Simulation summary

According to HSE06 hybrid DFT, Ti5Si (R32) has a unit cell volume (hexagonal axes) of 289.5 Å³, a number of atoms in the cell of 18 and a volume per atom of 16.08 Å³.